Calculated properties

Ca$_{2}$Pd$_{3}$In (space group #166)
functional: DFT (r2SCAN)
remark: metallic, and in good metals electrons carry most of the heat
B/G: 2.56
longitudinal wave speed c$_{L}$: 4.37 km/s
transverse wave speed c$_{T}$: 2.21 km/s
v$_{m}$: 2.48 km/s
Debye temp.: 271 K
theoretical minimum κ$_{L}$: 0.66 W/m·K